r2SCAN+rVV10 gives CuBr2 (C2/m) a S_vib at 50 K of 23.7 J/(mol K), a S_vib at 100 K of 55.5 J/(mol K), a S_vib at 200 K of 99.6 J/(mol K), a S_vib at 298 K of 127.8 J/(mol K), a S_vib at 600 K of 179.1 J/(mol K) and a S_vib at 1000 K of 217.2 J/(mol K). Experimentally, CuBr2 (C2/m) has a standard entropy of 129 J/(mol K) (single crystal, 298.15 K). r²SCAN predicts that scheelite-type LiBiF4 has a S_vib at 50 K of 15.6 J/(mol K), a S_vib at 100 K of 48.6 J/(mol K), a S_vib at 200 K of 112.2 J/(mol K), a S_vib at 298 K of 161.4 J/(mol K), a S_vib at 600 K of 258.6 J/(mol K) and a S_vib at 1000 K of 333.0 J/(mol K).